Computed values

formula & symmetry & functional & result \\
\hline
Ti2TaFe3 & P4/mmm & r²SCAN & nearest-neighbour bond length d(Ti–Fe) 2.58 angstrom; nearest-neighbour bond length d(Ta–Fe) 2.60 angstrom \\
GeKSe3Tl & C2/m & r2SCAN+rVV10 & nearest-neighbour bond length d(Ge–Se) 2.31 angstrom; nearest-neighbour bond length d(Tl–Se) 3.06 angstrom; nearest-neighbour bond length d(K–Se) 3.35 angstrom \\
Ag4La5Ru & P4/mmm & r²SCAN & nearest-neighbour bond length d(La–Ru) 3.10 angstrom; nearest-neighbour bond length d(La–Ag) 3.27 angstrom \\
C4H16Cl6N2Ti & Pnnm & r2SCAN+rVV10 & nearest-neighbour bond length d(N–H) 1.03 angstrom; nearest-neighbour bond length d(H–C) 1.08 angstrom; nearest-neighbour bond length d(Ti–Cl) 2.35 angstrom \\
Ni5S2Sn & I4/mmm & r2SCAN+rVV10 & nearest-neighbour bond length d(Ni–S) 2.19 angstrom; nearest-neighbour bond length d(Ni–Sn) 2.57 angstrom \\
La3SnO3 & C2/m & r²SCAN & nearest-neighbour bond length d(La–O) 2.34 angstrom; nearest-neighbour bond length d(La–Sn) 3.45 angstrom \\
Ag3As7Sn & P2_1/m & r²SCAN & dNN(As–As) 2.43 angstrom; nearest-neighbour bond length d(Ag–As) 2.61 angstrom; nearest-neighbour bond length d(Sn–As) 2.71 angstrom \\
Pd7P3 & R-3 & r²SCAN & nearest-neighbour bond length d(Pd–P) 2.30 angstrom \\
O7PSc3 & R3m & r²SCAN & nearest-neighbour bond length d(P–O) 1.53 angstrom; nearest-neighbour bond length d(Sc–O) 1.99 angstrom \\
GeP2Sr & C2/c & r²SCAN & nearest-neighbour bond length d(Ge–P) 2.31 angstrom; nearest-neighbour bond length d(Sr–P) 3.02 angstrom \\
TiNbMo2 & Fm-3m & r²SCAN & nearest-neighbour bond length d(Nb–Mo) 2.76 angstrom; nearest-neighbour bond length d(Ti–Mo) 2.76 angstrom \\
AuC2GeHf4 & P-6m2 & r²SCAN & nearest-neighbour bond length d(Hf–C) 2.27 angstrom; nearest-neighbour bond length d(Hf–Ge) 2.85 angstrom; nearest-neighbour bond length d(Hf–Au) 2.93 angstrom \\
Cl4Tl & C2/m & r2SCAN+rVV10 & dNN(Cl–Cl) 1.99 angstrom; nearest-neighbour bond length d(Tl–Cl) 2.60 angstrom \\
BaIrP & P2_13 & r²SCAN & nearest-neighbour bond length d(Ir–P) 2.33 angstrom; nearest-neighbour bond length d(Ba–Ir) 3.07 angstrom \\
Ca2Au3Bi & P6/mmm & r²SCAN & dNN(Au–Au) 2.72 angstrom; nearest-neighbour bond length d(Au–Bi) 2.87 angstrom; nearest-neighbour bond length d(Ca–Au) 3.25 angstrom; nearest-neighbour bond length d(Ca–Bi) 3.31 angstrom \\
BC3ClCsF9 & P2_13 & r²SCAN & nearest-neighbour bond length d(C–F) 1.36 angstrom; nearest-neighbour bond length d(B–C) 1.63 angstrom; nearest-neighbour bond length d(B–Cl) 1.88 angstrom; nearest-neighbour bond length d(Cs–F) 3.19 angstrom \\
I7Ta3Te & P3m1 & r2SCAN+rVV10 & nearest-neighbour bond length d(Ta–Te) 2.71 angstrom; nearest-neighbour bond length d(Ta–I) 2.74 angstrom \\
KLu(CO3)2 & C2/c & r²SCAN & nearest-neighbour bond length d(C–O) 1.26 angstrom; nearest-neighbour bond length d(Lu–O) 2.23 angstrom; nearest-neighbour bond length d(K–O) 2.76 angstrom \\
TiMnIrGa & I-4m2 & r²SCAN & nearest-neighbour bond length d(Mn–Ga) 2.66 angstrom; nearest-neighbour bond length d(Ti–Ir) 2.66 angstrom; nearest-neighbour bond length d(Ti–Mn) 2.66 angstrom \\
Be2Zr & P6/mmm & r²SCAN & dNN(Be–Be) 2.20 angstrom; nearest-neighbour bond length d(Zr–Be) 2.74 angstrom \\
V3W & Immm & r²SCAN & nearest-neighbour bond length d(V–W) 2.60 angstrom; dNN(V–V) 2.63 angstrom \\
FeHf4S8 & C2/m & r²SCAN & nearest-neighbour bond length d(Fe–S) 2.51 angstrom; nearest-neighbour bond length d(Hf–S) 2.52 angstrom \\
C9H5ClN2OS & P-1 & r2SCAN+rVV10 & nearest-neighbour bond length d(C–H) 1.08 angstrom; nearest-neighbour bond length d(C–N) 1.16 angstrom; nearest-neighbour bond length d(C–O) 1.36 angstrom; dNN(C–C) 1.38 angstrom; nearest-neighbour bond length d(C–S) 1.73 angstrom; nearest-neighbour bond length d(C–Cl) 1.74 angstrom \\
CaH4Li2 & I4_1/amd & r²SCAN & nearest-neighbour bond length d(Li–H) 2.00 angstrom; nearest-neighbour bond length d(Ca–H) 2.23 angstrom \\